Computed values

DFT (r2SCAN) gives ScIn7Ge7O24(CO4) [P1] a conventional cell volume (44 atoms) of 547.4 Å³ and a volume per atom of 12.44 Å³.

MS-PBEl predicts that tetragonal intermetallic Sc2PdCu [P4/mmm, tetragonal] has a unit cell volume of 70.81 Å³ and a number of formula units Z of 1.